Calculated properties

| crystal | symmetry | system | functional | result |
|---|---|---|---|---|
| iridium dioxide | P4₂/mnm | - | LDA | near-Fermi-level density of states (DOS, window half-width ≈ 0.2 eV) 0.461 states/eV per atom |
| IrNiBiO₆ | P4₂nm | 300 K | r²SCAN+U | heat-carrier mean free path (median) 73 nm; median heat-carrier speed 2.9 km s⁻¹; median phonon lifetime (heat-carrying modes) 19 ps |